According to r2SCAN+rVV10, BiCa₃As (space group Pmmn, orthorhombic) has a rms displacement at 298 K (As, a) of 0.094 Å, a rms displacement at 298 K (As, b) of 0.094 Å and a rms displacement at 298 K (As, c) of 0.095 Å. At the r²SCAN level, GaMgNa₂F₇ weberite shows a distance to the next valence band of 0.00 eV. At the r2SCAN+rVV10 and r2SCAN level, Ca₈SrSb₆ (space group R3̄, rhombohedral) shows a strongest infrared line of 189 cm-1, a strongest infrared line's intensity of 1557 km/mol, a total infrared intensity of 3834 km/mol and a highest polar longitudinal frequency of 222 cm-1. According to r²SCAN, Au₃Pd₁₂Rh (space group P4/mmm, tetragonal) has a states at Fermi level with spin-orbit coupling of 1.12 per eV per atom. According to PBEsol, MoWGeSi₃ (space group P4mm, tetragonal) has a density of states within about 0.4 eV of the Fermi level of 0.155 states/eV per atom. According to r2SCAN+rVV10, C₁₆H₁₂N₂O₂ (space group P1̄, triclinic) has a mean phonon frequency (C) of 864 cm-1, a mean phonon frequency (H) of 1660 cm-1, a mean phonon frequency (O) of 478 cm-1 and a mean phonon frequency (N) of 805 cm-1. According to r²SCAN, Ta₂BiO₆F (space group Imma, orthorhombic) has a distance to the next valence band of 0.00 eV. At the r²SCAN level, the (110) surface plane of Al₅In₃O₁₂ (space group Ia3̄d, cubic) (terminated by a half-occupied layer of Al, with O beneath) shows a surface energy of 2.0 J/m2. At the r²SCAN level, MgPd9Al2 (space group P4/mmm) shows a mean Bader basin volume (Mg) of 5.4 Å³, a mean Bader basin volume (Pd) of 17.5 Å³ and a mean Bader basin volume (Al) of 7.1 Å³. At the r²SCAN level, NaBeH3 (space group P21/c) shows an energy above hull of 12 meV/atom, a cohesive energy of 2.63 eV/atom and a density of 1.08 g/cm³. At the r2SCAN+rVV10 level, Be(0001) [P6₃/mmc] on top of SrZrO₃(101) [Pnma], coincidence cell 2 shows a shortest distance across of 1.58 Å and an interface dipole of 2.16 eV. According to r2SCAN+U, MnMgGe₂O₆ (space group C2/c, monoclinic) has an energy above hull of 16 meV/atom and a density of 4.67 g/cm³.